Computed values

When orthorhombic Ni9O10 (space group Cmmm) is calculated with r2SCAN+U, the magnetic moment per formula unit is 0.00 μB. When orthorhombic TaCsS3 (space group Cmc21) is calculated with DFT-r2SCAN, the total magnetic moment is 0.00 μB per formula unit.